According to r2SCAN+U, Mg2MnNb2O8 in C2/c has a unit cell volume (52 atoms) of 592.3 Å³ and a volume per atom of 11.39 Å³.
At the HSE06 level, Fe2IrZn in P4/mmm shows a unit cell volume (4 atoms) of 53.09 Å³.
According to rVV10, MnPd3Ni4 in I4/mmm has a unit cell volume of 211.6 Å³ and a number of atoms in the cell of 16.
At the r2SCAN level, TaIr4Ge in Cmmm shows a unit cell volume of 378.7 Å³ and a number of atoms in the cell of 24.
According to r2SCAN+U+rVV10, Sn2VO6 in Pnnm has a unit cell volume of 202.3 Å³, a number of formula units Z of 2 and a volume per atom of 11.24 Å³.
At the PBE level, sulvanite-type copper tantalum sulfide shows a unit cell volume of 172.4 Å³, a number of atoms in the cell of 8 and a volume per atom of 21.55 Å³.
At the RPBE level, AlBNAs in R3m shows a unit cell volume (hexagonal axes) of 154.4 Å³ and a number of formula units Z of 3.
According to HSE06, potassium triborate in C2 has a unit cell volume of 221.2 Å³ and a number of atoms in the cell of 18.
According to PET-OMat-S (machine-learned potential), Cd5S4Te in I-4m2 has a unit cell volume of 560.1 Å³ and a number of atoms in the cell of 20.
At the PBE level, manganese uranate in Imma shows a unit cell volume of 312.5 Å³ and a number of formula units Z of 4.
At the PW91 level, TlBiTe2 in R-3m shows a unit cell volume (hexagonal axes) of 434.3 Å³ and a number of atoms in the cell of 12.
At the PBE level, Be3CdS2Te2 in R3m shows a unit cell volume (hexagonal axes) of 513.7 Å³ and a number of formula units Z of 3.
According to revTPSS, CuAl2-type Zr2Ni has a unit cell volume of 214.6 Å³ and a number of formula units Z of 4.
According to r2SCAN, In4P3Bi in P-43m has a unit cell volume (Z = 1) of 228.8 Å³.
According to r2SCAN, BaPdSn in P2_13 has a unit cell volume (Z = 4) of 366.6 Å³.
According to r2SCAN+rVV10, C15H12ClFN2O5 in P-1 has a unit cell volume of 697.0 Å³ and a number of formula units Z of 2.
At the r2SCAN level, Ti2NAs in P6_3/mmc shows a unit cell volume (8 atoms) of 102.6 Å³ and a volume per atom of 12.82 Å³.
According to LDA, Zn6SSe2Te3 in Pmm2 has a unit cell volume (12 atoms) of 287.2 Å³.
At the HSE12 level, Au6LiAg in Cmmm shows a unit cell volume of 273.7 Å³ and a number of atoms in the cell of 16.
According to r2SCAN, Cs3RbCd2Sn2Te8 in P222 has a unit cell volume of 637.7 Å³ and a number of formula units Z of 1.
According to N12, cadmium(II) oxide in R3m has a unit cell volume (hexagonal axes, Z = 12) of 391.8 Å³.
At the r2SCAN+U level, rhombohedral cobalt hexafluorozirconate in R-3 shows a unit cell volume (hexagonal axes) of 361.9 Å³, a number of formula units Z of 3 and a volume per atom of 15.08 Å³.
According to r2SCAN+D3, silicon dioxide in I4/mcm has a unit cell volume (Z = 4) of 148.8 Å³.
According to r2SCAN, HgZn4S5 in I-4 has a unit cell volume of 413.6 Å³ and a number of formula units Z of 2.